Computed values

Within r2SCAN with HSE06 band edges, a crystalline TaAlN2 gate on a-HfSiO4, with 7 O/nm² at the interface (remark: a learned potential made the glass; doubtful) is found to have a p-type Schottky barrier height of 4.338 eV.
a Zn3Mo gate on a-SiO2 was studied in r2SCAN with HSE06 band edges (remark: a learned potential made the glass; doubtful), where its p-type Schottky barrier height equals 5.306 eV.
Within r2SCAN+rVV10 with HSE06 band edges, R-3m Bi(01-12)/C2/c BiVO4(11-1) (remark: this method failed a lab check: a barrier's change between two metals on one substrate) is found to have a p-type Schottky barrier height of 2.52 eV.
a crystalline OsTa gate on a-Al2O3, with 2 O/nm² at the interface was studied in r2SCAN with HSE06 band edges (remark: a learned potential made the glass; doubtful), where its p-type Schottky barrier height equals 3.891 eV.
a HfNi gate on a-ZrO2 was studied in r2SCAN with HSE06 band edges (remark: a learned potential made the glass; doubtful), where its p-type Schottky barrier height equals 4.20 eV.
Within r2SCAN with HSE06 band edges, a crystalline NbZr gate on a-HfO2, with 4.5 O/nm² at the interface (remark: a learned potential made the glass; doubtful) is found to have a p-type Schottky barrier height of 4.313 eV.
a crystalline WN gate on a-HfO2, with 4.5 O/nm² at the interface was studied in r2SCAN with HSE06 band edges (remark: a learned potential made the glass; doubtful), where its p-type Schottky barrier height equals 3.352 eV.
a HfIr gate on a-Al2O3 was studied in r2SCAN with HSE06 band edges (remark: a learned potential made the glass; doubtful), where its p-type Schottky barrier height equals 4.28 eV.
Within r2SCAN+rVV10 with HSE06 band edges, a TiS2 contact to ML BiOBr (remark: this method failed a lab check: a barrier's change between two contacts, against spectra) is found to have a p-type Schottky barrier height of 2.06 eV.
monolayer BiOCl on Pb(111) was studied in r2SCAN+rVV10 with HSE06 band edges (remark: this method failed a lab check: a barrier's change between two contacts, against spectra), where its p-type Schottky barrier height equals 3.859 eV.
Within r2SCAN with HSE06 band edges, a crystalline V3HfN4 gate on a-HfSiO4 (remark: a learned potential made the glass; doubtful) is found to have a p-type Schottky barrier height of 4.605 eV.
Within r2SCAN with HSE06 band edges, crystalline Re3Cr on amorphous Al2O3 with 7 O/nm² between them (remark: a learned potential made the glass; doubtful) is found to have a p-type Schottky barrier height of 3.254 eV.
Within r2SCAN with HSE06 band edges, an IrPt gate on a-Al2O3 (remark: a learned potential made the glass; doubtful) is found to have a p-type Schottky barrier height of 3.106 eV.
Within r2SCAN with HSE06 band edges, crystalline Ta3WN4 on amorphous HfO2 with 7 O/nm² between them (remark: a learned potential made the glass; doubtful) is found to have a p-type Schottky barrier height of 2.706 eV.
Within r2SCAN+rVV10 with HSE06 band edges, monolayer BiOBr on TaC(100) (remark: this method failed a lab check: a barrier's change between two contacts, against spectra) is found to have a p-type Schottky barrier height of 3.685 eV.
a Cr3Ti gate on a-ZrO2 was studied in r2SCAN with HSE06 band edges (remark: a learned potential made the glass; doubtful), where its p-type Schottky barrier height equals 3.98 eV.